| formula | space group | case | theory | E_f [eV] |
|---|---|---|---|---|
| NaCuS | P6₃/mmc | neutral O interstitial, 24-atom cell, from the pure elements | MACE-MPA-0 (machine-learned potential) | -0.79 |